Simulation summary

Crystal & Symmetry & Functional & Result \\
\hline
CuSnAs & P3m1 & r2SCAN & Cu 3d partial density of states at the Fermi level per eV per Cu atom 0.082; Sn 5s partial density of states at the Fermi level per eV per Sn atom 0.045; Sn 5p partial density of states at the Fermi level per eV per Sn atom 0.18; As 4s partial density of states at the Fermi level per eV per As atom 0.006; As 4p partial density of states at the Fermi level per eV per As atom 0.33 \\
Ga1 Re4 Ti5 & P4/mmm & r2SCAN & Ti 3d partial density of states at the Fermi level per eV per Ti atom 0.54; Re 5d partial density of states at the Fermi level per eV per Re atom 0.57; Ga 4s partial density of states at the Fermi level per eV per Ga atom 0.014; Ga 4p partial density of states at the Fermi level per eV per Ga atom 0.25 \\
Co2 Ga1 Hf1 & P4/mmm & r2SCAN & Co 3d partial density of states at the Fermi level per eV per Co atom 0.22; Hf 5d partial density of states at the Fermi level per eV per Hf atom 0.30; Ga 4s partial density of states at the Fermi level per eV per Ga atom 0.026; Ga 4p partial density of states at the Fermi level per eV per Ga atom 0.11 \\
LiAgCoCl6 & C2/c & r2SCAN+U & Ag 4d partial density of states at the Fermi level per eV per Ag atom 0.46; Co 3d partial density of states at the Fermi level per eV per Co atom 0.27; Cl 3p partial density of states at the Fermi level per eV per Cl atom 0.41 \\
Au1 Ca1 In1 & Pnma & r2SCAN & Ca 3d partial density of states at the Fermi level per eV per Ca atom 0.31; Au 5d partial density of states at the Fermi level per eV per Au atom 0.061; In 5s partial density of states at the Fermi level per eV per In atom 0.040; In 5p partial density of states at the Fermi level per eV per In atom 0.55 \\
La4AgAuN & Cmcm & r2SCAN & La 5d partial density of states at the Fermi level per eV per La atom 1.25; La 4f partial density of states at the Fermi level per eV per La atom 0.090; Ag 4d partial density of states at the Fermi level per eV per Ag atom 0.076; Au 5d partial density of states at the Fermi level per eV per Au atom 0.11; N 2p partial density of states at the Fermi level per eV per N atom 0.066 \\
Sc4Mg2Zr & Cmmm & r2SCAN & Sc 3d partial density of states at the Fermi level per eV per Sc atom 0.94; Zr 4d partial density of states at the Fermi level per eV per Zr atom 1.19 \\
Mg2 Ti1 & P-3m1 & r2SCAN & Ti 3d partial density of states at the Fermi level per eV per Ti atom 0.89 \\
Fe3 Pd3 Pt2 & Pmmm & r2SCAN & Fe 3d partial density of states at the Fermi level per eV per Fe atom 0.68; Pd 4d partial density of states at the Fermi level per eV per Pd atom 0.26; Pt 5d partial density of states at the Fermi level per eV per Pt atom 0.23 \\
CsCl-type LuCd & - & r2SCAN & Lu 5d partial density of states at the Fermi level per eV per Lu atom 0.95; Lu 4f partial density of states at the Fermi level per eV per Lu atom 0.001; Cd 4d partial density of states at the Fermi level per eV per Cd atom 0.019 \\
As3 La2 Pd4 Sb1 & P-4m2 & r2SCAN & La 5d partial density of states at the Fermi level per eV per La atom 0.46; La 4f partial density of states at the Fermi level per eV per La atom 0.11; Pd 4d partial density of states at the Fermi level per eV per Pd atom 0.32; Sb 5s partial density of states at the Fermi level per eV per Sb atom 0.040; Sb 5p partial density of states at the Fermi level per eV per Sb atom 0.32; As 4s partial density of states at the Fermi level per eV per As atom 0.043 \\
La1 Sc2 Zn6 & P6/mmm & r2SCAN & La 5d partial density of states at the Fermi level per eV per La atom 0.94; La 4f partial density of states at the Fermi level per eV per La atom 0.11; Sc 3d partial density of states at the Fermi level per eV per Sc atom 1.25; Zn 3d partial density of states at the Fermi level per eV per Zn atom 0.012 \\
Cu2 In1 Sr2 & C2/c & r2SCAN & Sr 4d partial density of states at the Fermi level per eV per Sr atom 0.63; Cu 3d partial density of states at the Fermi level per eV per Cu atom 0.11; In 5s partial density of states at the Fermi level per eV per In atom 0.029; In 5p partial density of states at the Fermi level per eV per In atom 1.26 \\
Ti3RuIr2 & P4/mmm & r2SCAN & Ti 3d partial density of states at the Fermi level per eV per Ti atom 0.83; Ru 4d partial density of states at the Fermi level per eV per Ru atom 0.21; Ir 5d partial density of states at the Fermi level per eV per Ir atom 0.42 \\
Ge2 Sc5 Se2 & Cmce & r2SCAN & Sc 3d partial density of states at the Fermi level per eV per Sc atom 0.92; Ge 4s partial density of states at the Fermi level per eV per Ge atom 0.005; Ge 4p partial density of states at the Fermi level per eV per Ge atom 0.075; Se 4p partial density of states at the Fermi level per eV per Se atom 0.034 \\
Mg5 Rh6 W1 & Immm & r2SCAN & W 5d partial density of states at the Fermi level per eV per W atom 0.43; Rh 4d partial density of states at the Fermi level per eV per Rh atom 0.40 \\
B2 Co5 Ga1 Nb2 & P4/mbm & r2SCAN & Nb 4d partial density of states at the Fermi level per eV per Nb atom 0.90; Co 3d partial density of states at the Fermi level per eV per Co atom 0.56; Ga 4s partial density of states at the Fermi level per eV per Ga atom 0.024; Ga 4p partial density of states at the Fermi level per eV per Ga atom 0.11; B 2p partial density of states at the Fermi level per eV per B atom 0.21 \\
Zr5Mn4Rh & P4/mmm & r2SCAN & Zr 4d partial density of states at the Fermi level per eV per Zr atom 0.79; Mn 3d partial density of states at the Fermi level per eV per Mn atom 0.81; Rh 4d partial density of states at the Fermi level per eV per Rh atom 0.47 \\
Hf2NbAl & P4/mmm & r2SCAN & Hf 5d partial density of states at the Fermi level per eV per Hf atom 0.66; Nb 4d partial density of states at the Fermi level per eV per Nb atom 0.82; Al 3p partial density of states at the Fermi level per eV per Al atom 0.31 \\
Ga3 Zn1 & P4/mmm & r2SCAN & Zn 3d partial density of states at the Fermi level per eV per Zn atom 0.011; Ga 4s partial density of states at the Fermi level per eV per Ga atom 0.12; Ga 4p partial density of states at the Fermi level per eV per Ga atom 0.31 \\
Ti2CuB2 & Cmmm & r2SCAN & Ti 3d partial density of states at the Fermi level per eV per Ti atom 0.63; Cu 3d partial density of states at the Fermi level per eV per Cu atom 0.16; B 2p partial density of states at the Fermi level per eV per B atom 0.087 \\
BaFeAl3 & Pm-3m & r2SCAN & Ba 5d partial density of states at the Fermi level per eV per Ba atom 0.59; Fe 3d partial density of states at the Fermi level per eV per Fe atom 0.46; Al 3p partial density of states at the Fermi level per eV per Al atom 0.14 \\
Hf1 In9 La2 & P4/mmm & r2SCAN & La 5d partial density of states at the Fermi level per eV per La atom 0.49; La 4f partial density of states at the Fermi level per eV per La atom 0.11; Hf 5d partial density of states at the Fermi level per eV per Hf atom 0.74; In 5s partial density of states at the Fermi level per eV per In atom 0.074; In 5p partial density of states at the Fermi level per eV per In atom 0.23 \\
Pd4 Sn12 Sr1 & Im-3 & r2SCAN & Sr 4d partial density of states at the Fermi level per eV per Sr atom 0.30; Pd 4d partial density of states at the Fermi level per eV per Pd atom 0.097; Sn 5s partial density of states at the Fermi level per eV per Sn atom 0.042; Sn 5p partial density of states at the Fermi level per eV per Sn atom 0.48 \\
Au1 S1 Sc2 & Cmcm & r2SCAN & Sc 3d partial density of states at the Fermi level per eV per Sc atom 0.78; Au 5d partial density of states at the Fermi level per eV per Au atom 0.068; S 3p partial density of states at the Fermi level per eV per S atom 0.042 \\
C1 Hf3 N3 Zr1 & Pm-3m & r2SCAN & Hf 5d partial density of states at the Fermi level per eV per Hf atom 0.37; Zr 4d partial density of states at the Fermi level per eV per Zr atom 0.54; C 2p partial density of states at the Fermi level per eV per C atom 0.12; N 2p partial density of states at the Fermi level per eV per N atom 0.095 \\
Co3 La6 Mg1 & Cmc2₁ & r2SCAN & La 5d partial density of states at the Fermi level per eV per La atom 0.74; La 4f partial density of states at the Fermi level per eV per La atom 0.074; Co 3d partial density of states at the Fermi level per eV per Co atom 0.49 \\
Fe4 Mn3 & I4/mmm & r2SCAN & Mn 3d partial density of states at the Fermi level per eV per Mn atom 0.43; Fe 3d partial density of states at the Fermi level per eV per Fe atom 0.74 \\
Mo4 Nb4 Ta3 & C2/m & r2SCAN & Ta 5d partial density of states at the Fermi level per eV per Ta atom 0.89; Nb 4d partial density of states at the Fermi level per eV per Nb atom 0.81; Mo 4d partial density of states at the Fermi level per eV per Mo atom 0.55 \\
Y10Ga3Te3 & P-62m & r2SCAN & Y 4d partial density of states at the Fermi level per eV per Y atom 0.82; Ga 4s partial density of states at the Fermi level per eV per Ga atom 0.006; Ga 4p partial density of states at the Fermi level per eV per Ga atom 0.13; Te 5s partial density of states at the Fermi level per eV per Te atom 0.007; Te 5p partial density of states at the Fermi level per eV per Te atom 0.054 \\
Mg4 Ni1 Pd1 & P4/mmm & r2SCAN & Ni 3d partial density of states at the Fermi level per eV per Ni atom 0.65; Pd 4d partial density of states at the Fermi level per eV per Pd atom 0.15 \\
Mn1 Ni5 Te1 & P4/mmm & r2SCAN & Mn 3d partial density of states at the Fermi level per eV per Mn atom 0.12; Ni 3d partial density of states at the Fermi level per eV per Ni atom 0.60; Te 5s partial density of states at the Fermi level per eV per Te atom 0.023; Te 5p partial density of states at the Fermi level per eV per Te atom 0.29 \\